MACE-MPA-0 (machine-learned potential) gives ZnTaVO$_{6}$ (space group P1, triclinic) a unit-cell volume (9 atoms) of 141.7 Å³.
PBEsol predicts that Bi$_{3}$Se$_{4}$Br (space group C2/m, monoclinic) has a cell volume of 897.3 Å³ and a number of formula units Z of 4.